DFT results

DFT (r2SCAN) predicts that Li₂ZrC₃N₆ (R3̄c) has a ΔH_f of -0.69 eV atom⁻¹.
DFT (r2SCAN) gives In₇Nb₂C (R3̄m) a ΔH_f of -0.19 eV atom⁻¹.
DFT (r2SCAN) gives Li2ZnBO2(BO3) (Cmc21) a ΔH_f of -2.34 eV atom⁻¹.
DFT (r2SCAN) gives LaAu (Pnma) a ΔH_f of -0.90 eV atom⁻¹.
PET-OMat-S (machine-learned potential) gives Zn₂CdS₂Se (I4̄m2) a ΔH_f of -0.71 eV atom⁻¹.
DFT (r2SCAN) gives H₃OCoBr₃ (R3c) a ΔH_f of -0.70 eV atom⁻¹.
r2SCAN+rVV10 gives ScBiBa₂O₅ (I4mm) a ΔH_f of -2.81 eV atom⁻¹.
DFT (r2SCAN) gives Zr₃Te₂ (I4/mmm) a ΔH_f of -0.84 eV atom⁻¹.
DFT (r2SCAN) predicts that AlCu₂Pt (Fm3̄m) has a ΔH_f of -0.38 eV atom⁻¹.
r2SCAN+rVV10 gives Cu2GaTe2I (I-4m2) a ΔH_f of -0.26 eV atom⁻¹.
DFT (PBE) gives CsNiRhTe2 (I-4m2) a ΔH_f of -0.39 eV atom⁻¹.
r2SCAN+U predicts that CoLaSrO₄ (C2) has a ΔH_f of -2.72 eV atom⁻¹.
DFT (r2SCAN) gives AlGa₂P₂N (I4̄m2) a ΔH_f of -0.42 eV atom⁻¹.
DFT (r2SCAN) predicts that HgNa₄O₃ (C2/m) has a ΔH_f of -1.11 eV atom⁻¹.
MACE-MPA-0 (machine-learned potential) gives WTiN₂ (P6̄m2) a ΔH_f of -0.92 eV atom⁻¹.
vdW-DF3-opt2 gives HgBiS₂Cl (P2₁/m) a ΔH_f of -0.45 eV atom⁻¹.